Task: estimate the r2SCAN+SOC result for n-type conduction in WLa$_6$O$_{12}$ (space group No. 148) (remark: The electrons are so heavy that they may hop rather than move in bands, which the calculation assumes).
Answer: peak thermoelectric power factor per relaxation time at room temperature 3.0 ×10¹⁰ W/(m K² s), peak thermoelectric power factor per relaxation time at 600 K 2.0 ×10¹⁰ W/(m K² s) and peak thermoelectric power factor per relaxation time at 900 K 1.5 ×10¹⁰ W/(m K² s)

Task: estimate the r²SCAN result for SrMnCuAs2 (space group I-4m2).
Answer: formation enthalpy -0.76 eV atom⁻¹

Q: What does r²SCAN give for the (110) surface of Pb2Ti4O9F2 (space group C2/m) (ending in Pb over O)?
A: The specific surface energy is 0.68 J/m^2.

Q: What does r²SCAN give for In$_3$ZnZr$_{12}$ (space group No. 123)?
A: The R(450 nm) is 52 %, the R(550 nm) is 56 %, the R(633 nm) is 59 % and the R(650 nm) is 58 %.